La6YS8 in Fm-3m, #225 | r2SCAN with the coupling to phonons | Sommerfeld coefficient γ in r2SCAN 17.37 mJ/(mol K²)